Calculated properties

With DFT (PBEsol), we obtain for hexagonal Ti₃V₂Ge₃ in P6₃/mcm, No. 193 a magnetic moment per atom of 0.00 μB/atom.
With r2SCAN+rVV10 with HSE06 band edges, we obtain for an Y-site vacancy in triclinic Ba₂YAlSe₅ in P1̄, No. 2 an ε(+1/-1) − E_v of 0.95 eV, an E_c − ε(+1/-1) of 1.59 eV, an ε(-2/-3) − E_v of 1.58 eV and an E_c − ε(-2/-3) of 0.95 eV.
With r2SCAN with spin–orbit coupling, we obtain for hole transport in orthorhombic CaBi₂ in Cmcm, No. 63 (remark: The undoped crystal's own electrons and holes change the coefficient by 10 μV/K or more up to 10²¹ per cm³ at 300 K, up to 10²¹ at 600 K and up to 10²¹ at 900 K, and the second set's often at heavier doping and lower temperature too. Those values, of which some even have their sign reversed, hang on the overlap, and on giving electrons and holes the same relaxation time. r2SCAN can close a real gap) a thermoelectric power (TEP) at 300 K with doping of 1e+18 per cubic centimetre of -20 μV/K, a thermoelectric power (TEP) at 300 K with doping of 1e+19 per cubic centimetre of -20 μV/K, a thermoelectric power (TEP) at 300 K with doping of 1e+20 per cubic centimetre of -21 μV/K and a thermoelectric power (TEP) at 300 K with doping of 1e+21 per cubic centimetre of -19 μV/K.
With MACE-MPA-0 (machine-learned potential), we obtain for tetragonal BaLa₂Ga₃ in P4/mmm, No. 123 a c44 of 27.73 GPa, a Poisson's ratio (Voigt–Reuss–Hill average) of 0.281, a longitudinal sound velocity v_l (polycrystalline) of 3.222 km/s, a transverse acoustic velocity v_T in polycrystalline form of 1.778 km/s and an elastic-constant Debye temperature T_D of 192.3 K.
With DFT (r2SCAN), we obtain for monoclinic ordered Mg₀.₇₅Zn₀.₂₅Se in Cm, No. 8 a hole effective mass (harmonic mean over directions) of 0.516 m0 and a frequency of the highest optical mode at Γ in the computed cell of 323.3 cm^-1.
Calculations on tetragonal BaScSi in P4/nmm, No. 129 with DFT (r2SCAN) yield a local magnetic moment on Ba of 0.11 μ_B, a local magnetic moment on Sc of 0.30 μ_B and a local magnetic moment on Si of -0.05 μ_B.
Calculations on RbFeHfS3 in P-1 with DFT (r2SCAN) yield a m*_DOS (electrons) of 2.8 m0, a CB effective density of states at 300 K of 1.1e+20 cm^-3, a gap to the next-higher conduction band in the same spin channel of 0.16 eV, a hole effective mass m_p* of 10 m0, a valence band DOS mass of 7.5 m0 and an effective valence band density of states (300 K) of 5.1e+20 cm^-3.
With DFT (r2SCAN), we obtain for TaNbMnFe in F-43m a size of the spin moment per manganese atom with spin-orbit interaction included of 0.20 μ_B and a size of the spin moment per iron atom with spin-orbit interaction included of 1.65 μ_B.
Calculations on cubic HfSb in P2₁3, No. 198 with DFT (r2SCAN) yield a Hf RMS displacement per axis at 298 K of 0.068 Å and a Sb RMS displacement per axis at 298 K of 0.070 Å.
With r2SCAN+rVV10, we obtain for monoclinic Rb₃InS₃ in C2/m, No. 12 (T = 300 K) a lattice thermal conductivity along the a axis within a single 100 nm grain of 0.68 W m⁻¹ K⁻¹, a b-axis lattice thermal conductivity of a single 100 nm grain of 0.46 W m⁻¹ K⁻¹ and a c-axis lattice thermal conductivity of a single 100 nm grain of 0.58 W m⁻¹ K⁻¹.
Calculations on Tb2Co2I in P63/mmc with DFT (r2SCAN) yield a Tb RMS displacement per axis at 0 K of 0.036 Å, a Co RMS displacement per axis at 0 K of 0.045 Å and an I RMS displacement per axis at 0 K of 0.042 Å.
Calculations on Ga6NPSb4 in Pmm2 with hybrid DFT (HSE06) yield a cell volume per atom of 23.8 A^3/atom.
Calculations on trigonal NaSi₂ in P3̄m1, No. 164 with DFT (r2SCAN) yield a B_0 of 45 GPa.
With HSE06, on the structure from r2SCAN+U, we obtain for ZnCo3Fe8O16 in P-4m2 an ε_∞ of 5.02.
With r2SCAN with spin–orbit coupling, we obtain for hole transport in hexagonal K₂Se₂ in P6̄2m, No. 189 (remark: The undoped crystal's own electrons and holes change the coefficient by 10 μV/K or more up to 10¹⁹ per cm³ at 900 K, and the second set's often at heavier doping and lower temperature too. Those values, of which some even have their sign reversed, hang on the gap, and on giving electrons and holes the same relaxation time. r2SCAN usually makes a gap too narrow. HSE06 gives these bands a gap of 1.54 eV) a maximum PF/τ at 300 K of 6.0 ×10¹⁰ W/(m K² s), a maximum PF/τ at 600 K of 18 ×10¹⁰ W/(m K² s) and a maximum PF/τ at 900 K of 31 ×10¹⁰ W/(m K² s).
With MACE-MPA-0 (machine-learned potential), we obtain for TiFeCoIn in F-43m a B_0 of 136 GPa.
With r2SCAN+rVV10, we obtain for the ferroelectric orthorhombic zirconia (210)/hexagonal tungsten carbide (112̄0) interface (remark: this method missed its lab check) a static relative permittivity of the film normal to the interface of 22.6.
With hybrid DFT (HSE06), we obtain for rhombohedral In₅NAs₃Sb in R3m, No. 160 (at 0.5 GPa) an electronic density of states near the Fermi level (within about 0.2 eV) of 0.072 states/eV per atom.
With r2SCAN+U, we obtain for tetragonal LaNiO₃ in P4/mbm, No. 127 a magnetic moment per atom of 0.20 μB/atom.
With r2SCAN with spin–orbit coupling, we obtain for rhombohedral TlSO₃Cl in R3̄m, No. 166 a valence-band spin-splitting energy of 0.00 meV, a VB spin-splitting coefficient α of 0.00 eV Å, a spin-splitting energy ΔE (CB) of 0.00 meV and a spin-splitting coefficient α for conduction electrons of 0.00 eV Å.
Calculations on CsTiON in Pca21 with hybrid DFT (HSE06) yield a calculated energy gap of 3.61 eV.
Calculations on a neutral N-site vacancy (next to 1 Ge) in rhombohedral Sn₃GeSi₂N₈ in R3m, No. 160 (28-atom simulation cell) with hybrid DFT (HSE06) yield a calculated largest energy gap near the Fermi level of 0.751 eV and a calculated HOMO-LUMO energy gap ΔE_HL of 0.000 eV.
With r2SCAN+rVV10, we obtain for triclinic C₄H₅O₄NS in P1̄, No. 2 a band gap pressure coefficient of -146 meV/GPa, a calculated band-gap deformation potential dE_g/d ln V of 1.93 eV, a calculated volume deformation potential of the minimum direct band gap of 1.50 eV and a bulk modulus of 13.3 GPa.
With r2SCAN+U and HSE06, we obtain for monoclinic K₂Co(HPO₃)₂·2H₂O in C2/m, No. 12 a ν of the strongest IR band of 3497 cm^-1, an integrated molar absorption coefficient of the strongest IR band of 2811 km/mol, a summed IR intensity ΣI_IR of 10967 km/mol and a frequency of the highest polar LO mode of 3534 cm^-1.